DFT results

According to r2SCAN, Hf4C3 (C2/c) has a cell volume V of 399.6 Å³ and a number of formula units Z of 4.
At the AM05 level, Ca4RbP2As (P4/mmm) shows a volume of the conventional unit cell (Z = 1) of 272.2 Å³ and a volume per atom of 34.03 Å³.
According to r2SCAN+rVV10, GaGe2Te3 (P3m1) has a conventional cell volume of 344.2 Å³, a number of formula units Z of 2 and a volume per atom of 28.68 Å³.
At the PBEsol level, AuCsS2 (P4/mbm) shows a unit cell volume of 228.5 Å³ and a number of formula units Z of 2.
At the PBEsol level, Y3MgS (Pm-3m) shows a unit-cell volume (Z = 1) of 138.6 Å³ and a volume per atom of 27.72 Å³.
According to r2SCAN+rVV10, ScGe2SbTe5 (P3m1) has a unit cell volume (Z = 1) of 261.3 Å³.
At the LDA level, NiAs-type TiSe (P63/mmc) shows a unit cell volume (Z = 2) of 64.27 Å³.
According to MS0, GaAlBP3 (Cm) has a unit cell volume (12 atoms) of 205.8 Å³.
According to HSE06+D3, As4TeS5 (Cm) has a unit-cell volume of 462.3 Å³, a number of atoms in the cell of 20 and a volume per atom of 23.11 Å³.
According to PBEsol, SrPd2Sn2 (P4/nmm) has a unit-cell volume of 227.2 Å³, a number of atoms in the cell of 10 and a volume per atom of 22.72 Å³.
According to MACE-MPA-0 (machine-learned potential), wurtzite ZnTe (P63mc) has a unit-cell volume of 119.7 Å³ and a number of formula units Z of 2.
At the r2SCAN+U level, MnCa2AsO6 (P21/m) shows a cell volume of 216.0 Å³, a number of formula units Z of 2 and a volume per atom of 10.80 Å³.
At the HSE06 level, Au2BaO4 (Cmmm) shows a volume of the unit cell of 248.9 Å³ and a number of formula units Z of 2.
At the r2SCAN level, Zn4Na2O5 (C2/m) shows a volume of the conventional unit cell of 265.5 Å³, a number of formula units Z of 2 and a volume per atom of 12.07 Å³.
At the r2SCAN level, CoSmGe2 (Immm) shows a volume of the conventional unit cell (Z = 8) of 572.8 Å³.
At the PET-MAD-S 1.6+D3(BJ) (machine-learned potential) level, ScPoBr (Pmmn) shows a unit cell volume of 188.7 Å³ and a number of formula units Z of 2.